{"compound": "Ca3Al2Ge4", "space_group": "C2/m, monoclinic", "method": "PET-OMAD-S (machine-learned potential)", "conventional cell volume [Å³]": 388.6, "number of atoms in the cell": 18}
{"compound": "Bi8GaB23S48", "space_group": "P1, triclinic", "method": "r²SCAN+rVV10", "conventional cell volume (80 atoms) [Å³]": 1748, "volume per atom [Å³]": 21.85}
{"compound": "Cd4SeS3", "space_group": "P-43m", "method": "PET-MAD-S 1.6 (machine-learned potential)", "conventional cell volume [Å³]": 209.5, "number of formula units Z": 1}
{"compound": "ZrTi2Ni4As4", "space_group": "Pm", "method": "r²SCAN", "conventional cell volume (11 atoms) [Å³]": 166.2}
{"compound": "Mn2ZnAs2", "space_group": "P-3m1, trigonal", "method": "vdW-DF3-opt2", "conventional cell volume (5 atoms) [Å³]": 87.10, "volume per atom [Å³]": 17.42}
{"compound": "PdNiSi2", "space_group": "Pmm2, orthorhombic", "method": "SevenNet-0 (machine-learned potential)", "remark": "doubtful: it relaxed to a cell whose proportions differ from the given one's by over 8%", "conventional cell volume (12 atoms) [Å³]": 156.7}
{"compound": "La2PdCuGe2", "space_group": "P-6m2, hexagonal", "method": "r²SCAN", "conventional cell volume (6 atoms) [Å³]": 136.1, "volume per atom [Å³]": 22.69}
{"compound": "LaMnGeO", "space_group": "P4/nmm, tetragonal", "method": "r²SCAN", "conventional cell volume (Z = 2) [Å³]": 153.8}
{"compound": "L10 CuAu", "method": "r²SCAN", "conventional cell volume [Å³]": 29.06, "number of formula units Z": 1}
{"compound": "Nb3Mo3NiAl", "space_group": "Pmm2", "method": "GGA-PBEsol", "conventional cell volume (Z = 1) [Å³]": 123.4, "volume per atom [Å³]": 15.42}
{"compound": "CaTiN2O8", "space_group": "P-3", "method": "MACE-MPA-0 (machine-learned potential)", "conventional cell volume [Å³]": 128.2, "number of formula units Z": 1}
{"compound": "NaLi3(SO4)2", "space_group": "P-3, trigonal", "method": "r²SCAN", "conventional cell volume [Å³]": 146.4, "number of atoms in the cell": 14, "volume per atom [Å³]": 10.46}
{"compound": "LaSiAl3", "space_group": "I4mm", "method": "HSE", "conventional cell volume [Å³]": 201.0, "number of formula units Z": 2}
{"compound": "SiI2F2", "space_group": "P21/m, monoclinic", "method": "r²SCAN+D4", "conventional cell volume (10 atoms) [Å³]": 338.2, "volume per atom [Å³]": 33.82}
{"compound": "MnScTiO4", "space_group": "Imma, orthorhombic", "method": "r²SCAN", "conventional cell volume [Å³]": 329.0, "number of formula units Z": 4, "volume per atom [Å³]": 11.75}
{"compound": "ordered In0.25Al0.75As", "space_group": "I-42m, tetragonal", "method": "PET-OMAD-S (machine-learned potential)", "conventional cell volume (16 atoms) [Å³]": 385.3}
{"compound": "Pb5STe4", "space_group": "I4/mmm, tetragonal", "method": "PET-OMat-S (machine-learned potential)", "conventional cell volume [Å³]": 677.0, "number of formula units Z": 2, "volume per atom [Å³]": 33.85}
{"compound": "cadmoselite (cadmium selenide)", "method": "r²SCAN", "conventional cell volume [Å³]": 115.5, "number of formula units Z": 2}
{"compound": "LaYPt2", "space_group": "Amm2, orthorhombic", "method": "r²SCAN+D3(BJ)-ATM", "conventional cell volume [Å³]": 187.4, "number of atoms in the cell": 8, "volume per atom [Å³]": 23.43}
{"compound": "MgCuSn", "space_group": "F-43m, cubic", "method": "r²SCAN", "conventional cell volume (Z = 4) [Å³]": 235.8}
{"compound": "PbAl2TiO6", "space_group": "P4/mmm, tetragonal", "method": "SCAN", "conventional cell volume (10 atoms) [Å³]": 98.63}
{"compound": "AgGaTe2", "space_group": "I-42d", "method": "GGA-PBEsol", "conventional cell volume [Å³]": 477.2, "number of atoms in the cell": 16, "volume per atom [Å³]": 29.83}
{"compound": "CsEuHgTe3", "space_group": "Cmcm, orthorhombic", "method": "r²SCAN+rVV10", "conventional cell volume [Å³]": 906.0, "number of atoms in the cell": 24, "volume per atom [Å³]": 37.75}
{"compound": "CoMoTeO6", "space_group": "P21212, orthorhombic", "method": "r²SCAN+rVV10", "conventional cell volume [Å³]": 232.9, "number of atoms in the cell": 18}
{"compound": "VInF3", "space_group": "Pm-3m, cubic", "method": "PBE0", "conventional cell volume (Z = 1) [Å³]": 74.32, "volume per atom [Å³]": 14.86}
{"compound": "MoO3 (molybdenum trioxide)", "space_group": "P4/nmm, tetragonal", "method": "r²SCAN+U", "conventional cell volume (8 atoms) [Å³]": 113.7}
{"compound": "Na2Li2V4SeS7", "space_group": "Cm, monoclinic", "method": "HSE", "conventional cell volume [Å³]": 491.3, "number of atoms in the cell": 32}
{"compound": "NaAsN2", "space_group": "I-42d, tetragonal", "method": "r²SCAN+rVV10", "conventional cell volume [Å³]": 197.8, "number of formula units Z": 4}
{"compound": "Lu2O2Se (lutetium oxyselenide)", "space_group": "P-3m1, trigonal", "method": "r²SCAN", "conventional cell volume (5 atoms) [Å³]": 81.01}
{"compound": "RbNb6Se8", "space_group": "P-3", "method": "r²SCAN+rVV10", "conventional cell volume (Z = 1) [Å³]": 311.7, "volume per atom [Å³]": 20.78}
{"compound": "Ba3Mn2Cd4Sb6", "space_group": "C2/m, monoclinic", "method": "r²SCAN+rVV10", "conventional cell volume [Å³]": 939.6, "number of formula units Z": 2}
{"compound": "CaAg2S4", "space_group": "I41/a, tetragonal", "method": "BEEF-vdW", "conventional cell volume (Z = 4) [Å³]": 622.3}